## yttrium fluoroselenide in P63/mmc
DFT-HSE06 results
cell volume V: 257.1 Å³
number of atoms in the cell: 12

## thulium nickel borocarbide in I4/mmm
DFT-PBE results
cell volume V (Z = 2): 128.3 Å³